Simulation summary

Ba3In3N5 (No. 15) | r²SCAN | mean free path above which phonons carry half of the heat at room temperature (Boltzmann transport, r²SCAN): 7.1 nm | four-phonon scattering rate of heat-carrying phonons normalized to their total rate at room temperature (Boltzmann equation, r2SCAN functional): 13.8 %
SrSb (No. 189) | r²SCAN | mean free path above which phonons carry half of the heat at room temperature (Boltzmann transport, r²SCAN): 26.1 nm | four-phonon scattering rate of heat-carrying phonons normalized to their total rate at room temperature (Boltzmann equation, r2SCAN functional): 6.4 %